Simulation summary

[r2SCAN] monoclinic InGaZnO₄ (space group P2/m, #10), migration of the platinum interstitial, ordered crystalline, doubly positive: E_mig along [0 1 0] = 2.17 eV, upper bound on the migration barrier in the (0 0 1) plane = 2.42 eV, 3D migration energy Em (upper bound) = 3.79 eV